DFT results

According to MS2, CaF2 [Fm-3m] has a unit-cell volume of 162.7 Å³ and a number of formula units Z of 4.